First-principles data

LiAlS2 [Pna21] / hybrid DFT (HSE06) / calculated energy band gap: 5.3 eV
SnSiO4 [C2221], uniaxial [100] strain of +2.4% / HSE06@PBE / calculated energy band gap: 4.7 eV